{"compound": "monoclinic LaGa2Br5", "space_group": "C2/c", "method": "DFT-r2SCAN", "r2SCAN gap without the coupling [eV]": 2.60}
{"compound": "tetragonal SrCoAl6", "space_group": "P4/mmm", "method": "DFT-PBEsol", "remark": "without LO-TO splitting", "highest zone-center phonon [cm⁻¹]": 399}